First-principles data

crystal & space group & functional & remark & result \\
\hline
β-quartz silicon(IV) oxide & - & DFT-PBEsol & - & unit cell volume (9 atoms) 124.7 Å³ \\
CaAsP$_2$ & No. 2 & DFT-r2SCAN & - & cell volume 170.8 Å³; number of atoms in the cell 8; volume per atom 21.35 Å³ \\
niobium molybdenum boride Nb$_2$MoB$_6$ & No. 191 & DFT-r2SCAN & - & unit cell volume 81.81 Å³; number of atoms in the cell 9 \\
(C$_4$H$_4$N$_2$)(C$_2$I$_2$F$_4$) & No. 2 & r2SCAN+rVV10 & - & cell volume V (18 atoms) 253.8 Å³ \\
B1 aluminium nitride & - & AM05 & - & conventional cell volume 66.05 Å³; number of atoms in the cell 8 \\
CSe & No. 198 & rVV10 & - & unit cell volume (8 atoms) 207.4 Å³; volume per atom 25.93 Å³ \\
Li5Co2Fe5O12 & C2 & PBE+U & - & unit-cell volume (48 atoms) 450.2 Å³; volume per atom 9.380 Å³ \\
GdRhBi & P-62m & DFT-r2SCAN & - & unit-cell volume 203.4 Å³; number of formula units Z 3 \\
ordered Ba$_{0.5}$Sr$_{0.5}$TiO$_3$ & No. 6 & rigid-ion Morse (force field) & doubtful & unit-cell volume 124.5 Å³; number of atoms in the cell 10 \\
rubidium zinc arsenide RbZn$_4$As$_3$ & No. 194 & r2SCAN+rVV10 & - & unit cell volume 357.9 Å³; number of formula units Z 2 \\
intermetallic ScPt$_2$Cu & No. 139 & DFT-r2SCAN & - & cell volume V (8 atoms) 121.9 Å³; volume per atom 15.24 Å³ \\
cobalt zinc germanide Co$_2$ZnGe$_2$ & No. 164 & DFT-r2SCAN & - & cell volume V 66.00 Å³; number of formula units Z 1; volume per atom 13.20 Å³ \\
Sc$_4$GeTe$_7$ & No. 164 & DFT (LDA) & - & unit cell volume (12 atoms) 332.4 Å³ \\
BeCdGe$_2$P$_4$ & No. 82 & MACE-MPA-0 (machine-learned potential) & - & unit cell volume (16 atoms) 325.1 Å³ \\
intermetallic Sr$_2$CaIn$_3$Bi$_6$ & No. 12 & DFT-r2SCAN & - & unit cell volume 743.3 Å³; number of atoms in the cell 24 \\
ordered Al$_2$Mg$_{0.5}$Zn$_{0.5}$O$_4$ & No. 216 & PBE+D3 & - & unit cell volume (56 atoms) 543.1 Å³ \\
Ga$_5$N$_2$As$_2$Sb & No. 160 & DFT-PBEsol & - & volume of the unit cell (hexagonal axes, 30 atoms) 565.1 Å³; volume per atom 18.84 Å³ \\
Ge4SSeTe2 & Pm & r2SCAN+rVV10 & - & volume of the conventional unit cell 203.3 Å³; number of formula units Z 1; volume per atom 25.41 Å³ \\
InTaO4 & C2/m & DFT-HSE06 & - & volume of the unit cell 340.4 Å³; number of atoms in the cell 24; volume per atom 14.18 Å³ \\
orthorhombic nickel monogermanide & No. 62 & PET-OMat-S (machine-learned potential) & - & unit cell volume (Z = 4) 109.1 Å³ \\
Pb$_2$SSe & No. 166 & DFT-PBEsol & - & unit cell volume (hexagonal axes) 330.7 Å³; number of formula units Z 3; volume per atom 27.56 Å³ \\
La$_2$SiO & No. 166 & DFT-r2SCAN & - & volume of the conventional unit cell (hexagonal axes, Z = 3) 276.7 Å³ \\
Hf$_3$Mo$_3$C$_2$N$_4$ & No. 156 & DFT-PBE & - & volume of the conventional unit cell (Z = 1) 135.9 Å³ \\
intermetallic Sc$_3$Ru$_2$Ga & No. 123 & DFT-r2SCAN & - & cell volume V 102.8 Å³; number of atoms in the cell 6 \\